Calculated properties

MgGa2SnN4 (space group I-42m) (at 600 K) was studied in r2SCAN, where its force from third-order IFCs as % of that from second-order IFCs at classical thermal displacements equals 20, its percent 4-phonon contribution to τ⁻¹ of heat-carrying phonons equals 6 and its coherences' conductivity κC as a percentage of total lattice thermal conductivity equals 1.
AlGaInAs3 (space group P3m1, No. 156) (under uniaxial strain of -1.5% in the [0001] direction) was studied in LDA, where its calculated band gap equals 0.21 eV.
Within r2SCAN, AlZr2N MAX phase is found to have a main component Vzz of the EFG tensor at Zr of 2.89 ×10²¹ V/m², an electric field gradient asymmetry η at the zirconium nucleus of 0.00, an absolute value of the nuclear quadrupole coupling constant of zirconium of 12.3 MHz, a frequency of the uppermost Zr NQR line of 3.69 MHz, a main component Vzz of the EFG tensor at Al of -4.90 ×10²¹ V/m² and an electric field gradient asymmetry η at the aluminum nucleus of 0.00.
Within r2SCAN, the (001) surface plane of MAB phase AlMn2B2 (outermost layer a half-occupied layer of AlB2, subsurface 2 Mn) is found to have a workfunction of 4.70 eV.
C13H13BrN2O5 (space group P21, No. 4) was studied in HSE06, where its calculated band gap equals 3.35 eV.
Pt4Ti2ZrSb4 (space group I-42m, No. 121) was studied in r2SCAN, where its static k value equals 20.8.
Ga4Al2PSb5 (space group P3m1) was studied in r2SCAN (remark: doubtful: the gap is so narrow that the bands may be inverted), where its mh* (harmonic average over directions) equals 0.143 m₀.
The (110) surface plane of Ce4NS3Cl3 (space group Cmc21, No. 36) (outermost layer S, subsurface 2 Cl) was studied in r2SCAN, where its Δz of surface S (positive away from the slab center) equals -0.04 angstrom.
Within r2SCAN+rVV10, cubic NaF(100) on top of cubic NaCl(100) is found to have an ideal work of separation of 0.234 J m-2, a shortest film–substrate distance of 2.62 angstrom and an interfacial dipole energy of -0.369 eV.
Ta2C (space group Pnnm, No. 58) was studied in r2SCAN, where its elastic tensor component C44 equals 121 GPa, its elastic tensor component C55 equals 121 GPa and its elastic tensor component C66 equals 181 GPa.
Within HSE06, MoNb2O8 (space group P21, No. 4) is found to have a calculated band gap of 3.82 eV.
InSrKTe3 (space group Cmcm, No. 63) was studied in r2SCAN+rVV10, where its formation energy from the elements equals -1.21 eV per atom.